According to DFT (PBEsol), Al3 As1 P2 [No. 156] has a cell volume V of 127.8 Å³ and a number of atoms in the cell of 6.
According to DFT (r2SCAN), MnRhCoAl [P42/mmc] has a cell volume V (Z = 2) of 100.6 Å³.